{"formula": "Ag4 Au8 Ga1", "sg": "Pmm2", "xc": "r2SCAN meta-GGA", "unscreened Drude plasma energy [eV]": 5.56, "minimum principal-axis bare plasma energy ħω_p,min [eV]": 4.92, "−Re(ε)/Im(ε) at a wavelength of 633 nm": 3.2, "solar absorptivity of the opaque material [%]": 19, "visible light transmission (VLT) through a 10 nm film [%]": 49, "width of the hyperbolic frequency range [eV]": 0.00}
{"formula": "Al1 Au2 Sn1", "sg": "R-3m", "xc": "r2SCAN meta-GGA", "unscreened Drude plasma energy [eV]": 7.53, "energy of the lowest plasmon mode [eV]": 11.98, "−Re(ε)/Im(ε) at a wavelength of 633 nm": 0.89, "solar absorptivity of the opaque material [%]": 23, "visible light transmission (VLT) through a 10 nm film [%]": 17, "width of the hyperbolic frequency range [eV]": 0.00}
{"formula": "ordered Al2CSe0.5S0.5", "sg": "I-4", "case": "absolute temperature 300 K", "xc": "r2SCAN meta-GGA", "grain-interior phonon thermal conductivity parallel to a at 100 nm grain size [W m⁻¹ K⁻¹]": 16, "lattice thermal conductivity κL of an individual 100 nm crystallite along the b axis [W m⁻¹ K⁻¹]": 16, "intragranular κ_lat along the c axis (grain size 100 nm) [W m⁻¹ K⁻¹]": 12}
{"formula": "Mg2Ni3Zn", "sg": "R-3m", "xc": "r2SCAN meta-GGA", "width of the hyperbolic frequency range [eV]": 0.00, "⟨ε2^inter⟩ (800–2500 nm)": 45}
{"formula": "trigonal thallous molybdate", "case": "gap: own, wavelength: 2000, pitch: 900, height: 1000", "xc": "r2SCAN+rVV10, with independent particles", "real part of the film's complex refractive index at 2000 nm": 2.27, "imaginary part of the film's refractive index at 2000 nm": 0.00}
{"formula": "Mn1 N2 O2", "sg": "P21/m", "xc": "r2SCAN+rVV10", "electron effective mass along [010] [m₀]": 4.5, "electron mass parallel to the a-axis [m₀]": 15}
{"formula": "Al1 Fe1 Mg1 O4", "sg": "P4122", "xc": "r2SCAN+U", "bulk modulus [GPa]": 186}
{"formula": "ordered Sc0.75Ga0.25N", "sg": "C2/m", "case": "(0 1 0) facet, 7.8 Å thick film", "xc": "r2SCAN+rVV10+SOC", "surface ionization energy [eV]": 3.8}
{"formula": "Mg3 Pt1 Rh2", "sg": "P-3m1", "xc": "r2SCAN meta-GGA", "real relative permittivity (n² − k²) at 633 nm": -9.5, "absorptive part ε2 of the complex permittivity for 633 nm light": 17}
{"formula": "Mo1 Os3", "sg": "Pmmn", "case": "+1.5% biaxial strain parallel to (100)", "xc": "HSE12s", "mean atomic volume [A^3/atom]": 14}
{"formula": "Cs1 P1 Se4 Sr1", "sg": "P21/m", "xc": "r2SCAN+rVV10", "ΔE_hull [meV per atom]": 0.0, "energy of cohesion [eV/atom]": 3.66, "ρ [g/cm³]": 4.27}
{"formula": "Ba2 Bi1 Sn1 Te5", "sg": "Cmc21", "xc": "r2SCAN+rVV10", "DOS at the Fermi level (SOC included) [per eV per atom]": 0.27}
{"formula": "Se2 Tl1 Tm1", "sg": "R-3m", "xc": "r2SCAN + SOC", "intrinsic S at 900 K [μV K⁻¹]": 336}
{"formula": "H6 N1 P1 Se2", "sg": "Cmme", "xc": "HSE06 hybrid DFT", "calculated Eg^dir [eV]": 2.92, "calculated electronic band gap Eg with SOC included [eV]": 2.83}
{"formula": "Nb2 Pd1 S6", "sg": "C2/m", "case": "electron transport", "xc": "r2SCAN + SOC", "remark": "The undoped crystal's own electrons and holes change the coefficient by 10 μV/K or more up to 10²¹ per cm³ at 300 K, up to 10²¹ at 600 K and up to 10²¹ at 900 K, and the second set's often at heavier doping and lower temperature too. Those values hang on the overlap, and on giving electrons and holes the same relaxation time. r2SCAN can close a real gap. HSE06 gives these bands a gap of 0.01 eV", "thermoelectric power at 300 K and a carrier density of 1e+18 cm⁻³ [μV K⁻¹]": -19, "thermoelectric power at 300 K and a carrier density of 1e+19 cm⁻³ [μV K⁻¹]": -19, "thermoelectric power at 300 K and a carrier density of 1e+20 cm⁻³ [μV K⁻¹]": -18, "thermoelectric power at 300 K and a carrier density of 1e+21 cm⁻³ [μV K⁻¹]": -8}
{"formula": "Cu2 O3 Sr1", "sg": "Cmmm", "xc": "r2SCAN shifted to the HSE06 gap", "calculated E_onset − Eg [eV]": 0.32, "threshold energy for direct absorption of 10 per micrometer [eV]": 3.62, "direct optical absorption coefficient α at λ = 589 nm [per μm]": 0.00, "η_max of an ideal 0.5 μm thick solar cell (direct transitions only) [%]": 1.0}
{"formula": "In2 Mg4 Ni1 Pt1", "sg": "P-6m2", "xc": "r2SCAN meta-GGA", "bare plasma frequency ωpl [eV]": 5.27, "RMS Fermi velocity [×10⁵ m/s]": 7.70, "product of electrical resistivity ρ and carrier mean free path λ [×10⁻¹⁶ Ω m²]": 14.4, "ħω_p,min [eV]": 3.87, "highest plasma frequency ωp in any direction [eV]": 5.85, "product of resistivity and electron mean free path along the most favourable axis [×10⁻¹⁶ Ω m²]": 12.2}
{"formula": "SrSi7P10", "sg": "P1", "xc": "HSE06 + SOC", "intrinsic S at 900 K [μV K⁻¹]": -576}
{"formula": "Cu1 Ga2 Y2", "sg": "P4/mbm", "xc": "r2SCAN meta-GGA", "bare plasma frequency ωpl [eV]": 3.27, "RMS Fermi velocity [×10⁵ m/s]": 3.78, "product of electrical resistivity ρ and carrier mean free path λ [×10⁻¹⁶ Ω m²]": 18.8, "ħω_p,min [eV]": 3.00, "highest plasma frequency ωp in any direction [eV]": 3.40, "product of resistivity and electron mean free path along the most favourable axis [×10⁻¹⁶ Ω m²]": 17.9}
{"formula": "Cu2 Ge1 O4", "sg": "Fddd", "case": "phosphorus incorporated on the germanium sublattice, on 1 of 4 sublattice sites", "xc": "BEEF-vdW", "remark": "not the ground state", "density of states N(E) averaged over approximately EF ± 0.4 eV [states/eV per atom]": 0.226, "DOS spin polarization near EF [%]": -55.67, "total spin moment ms of the cell [Bohr magnetons]": 6.986, "largest on-site spin moment [Bohr magnetons]": 0.557}
{"formula": "Ba1 Bi2 Mn2", "sg": "I4/mmm", "case": "at 1 gigapascals", "xc": "DFT (PBEsol)", "remark": "without LO-TO splitting", "highest phonon wavenumber at q = 0 (without LO–TO splitting) [cm⁻¹]": 195}
{"formula": "Ce1 Mn2 Se6 Tl3", "sg": "C2/m", "xc": "r2SCAN+rVV10", "DOS at the Fermi level (SOC included) [per eV per atom]": 0.43}
{"formula": "Ti2I3Cl3", "sg": "Pm", "xc": "r2SCAN+U+rVV10", "NN Ti–Cl separation [Å]": 2.42, "NN Ti–I separation [Å]": 2.80}
{"formula": "Al1 Sc4 Zr1", "sg": "Cmmm", "xc": "r2SCAN meta-GGA", "bulk modulus [GPa]": 67}